Simulation summary

With HSE, we obtain for a zinc vacancy (V_Zn) in HgZn3Se4 (#31) (2a site at (0, 0.83, 0.49)) a transition level above valence band (+2/0) of 0.19 eV, a transition level below conduction band (+2/0) of 1.51 eV, a transition level above valence band (0/-2) of 0.73 eV and a transition level below conduction band (0/-2) of 0.96 eV.
Calculations on CoBO3 (#167) with r²SCAN+U yield a formation energy of -1.88 eV/atom.
With PET-OMat-S (machine-learned potential), we obtain for BaAuP (#109) a lowest optical phonon at the zone centre (negative if imaginary) of 44.70 cm⁻¹.
Calculations on BaYS2 (R-3m) with r²SCAN+rVV10 yield a colour CIELAB (L*) of 37, a colour CIELAB (a*) of 54, a colour CIELAB (b*) of 14 and a colour CIELAB (C*) of 55.
With GGA-PBEsol, we obtain for MgCdSnPbS4 (#82) a hole mass (harmonic mean over directions) of 0.720 m_e.
With r²SCAN, we obtain for NiIn2S4 (Imma) a mean on site force constant (Ni) of 92 N/m, a mean on site force constant (In) of 139 N/m and a mean on site force constant (S) of 127 N/m.
Calculations on AlSbSe4 (#12) (T/K = 300) with r²SCAN+rVV10 yield a median free path (heat carriers) of 39 nm, a median speed (heat carriers) of 2.4 km/s and a median lifetime (heat carriers) of 13 ps.
Calculations on lanthanum chromate(V) (#141) with r²SCAN+U yield a highest phonon frequency of 941 cm-1, a highest longitudinal phonon frequency at gamma of 933 cm-1, a mean phonon frequency of 355 cm-1, a Debye temperature of the mean phonon frequency of 682 K, a widest phonon gap of 187 cm-1 and a zero point energy of 66.1 meV/atom.
Calculations on Y2CrO6 (I-42m) with r²SCAN yield a mean Bader charge (Y) of 2.27 e, a mean Bader charge (Cr) of 2.21 e and a mean Bader charge (O) of -1.12 e.
With r²SCAN, we obtain for PbSb2O6-type strontium metaantimonate (#162) (T/K = 600) a lattice thermal conductivity of 5.0 W/(m K), an isotopically pure lattice thermal conductivity of 5.0 W/(m K), a lattice thermal conductivity in 100 nm grains of 4.0 W/(m K), a lattice thermal diffusivity of 1.9 mm²/s, an isochoric heat capacity of 2.62 MJ/(m³ K) and a heat capacity weighted anharmonic linewidth percent of frequency of 2.2.
Calculations on La7Sc8ThO24 (#6) with HSE yield a formation energy of -3.63 eV/atom.
With r²SCAN, we obtain for CeAuCd (P-62m) a states at Fermi level with spin-orbit coupling of 1.56 per eV per atom.